First-principles data

ordered Na2AgP0.5Sb0.5 in Amm2, #38
functional: PET-OMat-S (machine-learned potential)
lowest optical phonon at the zone centre (negative if imaginary): 54.78 cm⁻¹

MgZnO2 in Pmc21, at 300 K
functional: r2SCAN
frequency below which heat is carried (50%): 77 cm-1
frequency below which heat is carried (90%): 209 cm-1

NpCe2K2S6 in C2/m, #12
functional: r2SCAN+rVV10
volume: 29.6 Å³/atom

Tl2Ce2TiS6 in C2/m
functional: r2SCAN+rVV10
electron mass (along c): 1.9 m_e
electron mass (along b): 4.2 m_e
electron mass (normal to the bc plane): 7.2 m_e

K3GdF6 in P21/c
functional: r2SCAN
electrons per atom (filled shells, F 2p): 5.7
band centre from the valence band top (filled shells, F 2p): -1.42 eV

VTa2Te6 in C2/m, #12
functional: r2SCAN+rVV10
field gradient Vzz (Ta): -16.5 ×10²¹ V/m²
field gradient's asymmetry (Ta): 0.49
quadrupole coupling size (Ta): 1263 MHz
highest NQR line (Ta): 264 MHz
field gradient Vzz (V): 2.49 ×10²¹ V/m²
field gradient's asymmetry (V): 0.85

columbite-type NiV2O6 in Pbcn
functional: PBEsol+DMFT at 600 K
magnetic ions' share of the states at the poorer edge of the gap by DMFT, taken as 0 if there is no gap or a wide band sets it: 4 %

La4BaS5 in C2/m, #12
functional: r2SCAN+rVV10
states at the Fermi level per eV per atom of its element (Ba 5d): 0.47
states at the Fermi level per eV per atom of its element (La 5d): 0.78
states at the Fermi level per eV per atom of its element (La 4f): 0.18
states at the Fermi level per eV per atom of its element (S 3p): 0.055

CrIn2SbO8 in Cmmm, #65
functional: r2SCAN+U
largest spin moment within a sphere: 1.08 μB

Mn2Ba2PO3F7 in P21/c, #14
functional: r2SCAN+U
nearest neighbours (P–O): 1.50 Å
nearest neighbours (P–F): 1.60 Å
nearest neighbours (Mn–F): 2.06 Å
nearest neighbours (Ba–F): 2.59 Å

Mg5CaAs4 in P-3m1, #164, at T = 300 K
functional: r2SCAN
frequency below which heat is carried (50%): 68 cm-1
frequency below which heat is carried (90%): 147 cm-1

Sn4PtPdLa2 in Pm, #6
functional: r2SCAN
states at the Fermi level per eV per atom of its element (La 5d): 0.45
states at the Fermi level per eV per atom of its element (La 4f): 0.10
states at the Fermi level per eV per atom of its element (Pd 4d): 0.23
states at the Fermi level per eV per atom of its element (Pt 5d): 0.23
states at the Fermi level per eV per atom of its element (Sn 5s): 0.046
states at the Fermi level per eV per atom of its element (Sn 5p): 0.28

Cr5RaSe8 in C2/m, #12
functional: r2SCAN
net moment: 1.14 μB/atom

Ru4ScB4 in I41/acd, #142
functional: r2SCAN
unscreened plasma energy of free electrons: 2.02 eV
least unscreened plasma energy over polarisations: 1.81 eV
sunlight absorbed by an opaque piece: 44 %
daylight through a 10 nm film: 16 %
width of hyperbolic range: 0.00 eV
mean interband ε2 from 800 to 2500 nm: 29

Rh4RuZr5 in P4/mmm, #123
functional: r2SCAN
plasma frequency: 5.40 eV
rms Fermi velocity: 4.83 ×10⁵ m/s
resistivity times mean free path: 8.60 ×10⁻¹⁶ Ω m²
lowest plasma frequency: 5.20 eV
highest plasma frequency: 5.50 eV
resistivity times mean free path along best axis: 8.28 ×10⁻¹⁶ Ω m²

spinel zinc chromite, at T = 300 K
functional: r2SCAN+U
frequency below which heat is carried (50%): 74 cm-1
frequency below which heat is carried (90%): 233 cm-1